DFT results

[r²SCAN with HSE06 band edges] LaSb3O9 (space group Cmcm), interstitial O, in the growth that favours it most: formation energy with Fermi level in mid gap = 2.94 eV
[r²SCAN with HSE06 band edges] BeCuGaSe3 (space group Cm, no. 8), beryllium-on-gallium antisite, in the growth environment that most promotes this defect: formation energy with Fermi level in mid gap = -0.43 eV
[r²SCAN with HSE06 band edges] CaZnO2 (space group Pna21), interstitial Ca, in the growth that favours it most (remark: further charges may be stable): formation energy with Fermi level in mid gap = 1.61 eV
[r²SCAN+rVV10 with HSE06 band edges] Mg3CdTe4 (space group P-4m2), Mg on Cd's site, in the growth that favours it most: formation energy with Fermi level in mid gap = -0.03 eV
[r²SCAN with HSE06 band edges] Cu2ZnSnSe4 (copper zinc tin selenide) (space group I-42m, no. 121), copper-site magnesium, in the growth environment that most promotes this defect: formation energy with Fermi level in mid gap = 0.35 eV
[r²SCAN+rVV10 with HSE06 band edges] ordered Hg0.5Zn0.5Se (space group I-42d, no. 122), zinc-site aluminum, in the growth environment that most promotes this defect (remark: further charges may be stable): formation energy with Fermi level in mid gap = -0.35 eV
[r²SCAN with HSE06 band edges] AgAsO4Sr (space group Cmcm, no. 63), interstitial hydrogen, in equilibrium with the host's decomposition products: formation energy with Fermi level in mid gap = 0.84 eV
[r²SCAN+rVV10 with HSE06 band edges] HfS2 (hafnium(IV) sulfide) (space group R-3m, no. 166), interstitial lithium, in the growth environment that most promotes this defect (remark: Its formation energy is below zero at every Fermi level, so either the crystal takes up this defect in bulk, or a competing phase that would limit it isn't listed): formation energy with Fermi level in mid gap = -1.01 eV
[r²SCAN with HSE06 band edges] Na3O3Sb (space group I-43m, no. 217), oxygen-site nitrogen, in the growth environment that most promotes this defect (remark: further charges may be stable): formation energy with Fermi level in mid gap = 2.57 eV
[r²SCAN with HSE06 band edges] MgO (space group Fm-3m), Cu on Mg's site, in the growth that favours it most: formation energy with Fermi level in mid gap = 0.66 eV
[r²SCAN+rVV10 with HSE06 band edges] ordered Sn0.5Ge0.5Te (space group R3m, no. 160), germanium-on-tin antisite, in the growth environment that most promotes this defect: formation energy with Fermi level in mid gap = 0.01 eV
[r²SCAN with HSE06 band edges] KO2Sc (space group R-3m, no. 166), scandium self-interstitial, in the growth environment that most promotes this defect (remark: further charges may be stable): formation energy with Fermi level in mid gap = 3.83 eV
[r²SCAN with HSE06 band edges] CuNdS2 (space group P2_1/c, no. 14), sulfur-site chlorine, at (0.09, 0.73, 0.5), Wyckoff 4e, for the growth condition that minimizes the defect's E_f: formation energy with Fermi level in mid gap = 0.80 eV
[r²SCAN with HSE06 band edges] CsNO2 (space group P3121), F on O's site, in equilibrium with the phases into which the crystal would decompose (remark: further charges may be stable): formation energy with Fermi level in mid gap = 2.68 eV
[r²SCAN with HSE06 band edges] BaZrO3 (space group I4/mcm), interstitial O, in the growth that favours it most (remark: further charges may be stable): formation energy with Fermi level in mid gap = 2.08 eV
[r²SCAN+rVV10 with HSE06 band edges] ordered MgTe0.75S0.25 (space group Pmn2_1, no. 31), sulfur-site nitrogen, in the growth environment that most promotes this defect (remark: further charges may be stable): formation energy with Fermi level in mid gap = 0.71 eV